Calculated properties

PET-OMat-S (machine-learned potential) predicts that Ti$_2$Pt$_2$NiCuAl$_2$ (P$\bar{4}$m2, #115) has a lowest optical phonon at the zone centre (negative if imaginary) of -36.44 cm⁻¹.
Stillinger-Weber (force field) gives Cd$_2$Zn$_2$SeS$_3$ (C2, #5) a lowest optical phonon at the zone centre (negative if imaginary) of 126.2 cm⁻¹.